Simulation summary

Al2BiSbO8 [Cmmm], (100) surface, 9.6 Å film
functional: GGA-PBEsol
work function: 6.9 eV

β-gallium sesquioxide [C2/m], (Zr_Ga + Cl_O) complex
functional: HSE06
remark: the host may rearrange around Cl_O–Zr_Ga(0); at or just beyond a band edge in HSE06
transition level above valence band (+2/0): 4.48 eV
transition level below conduction band (+2/0): -0.29 eV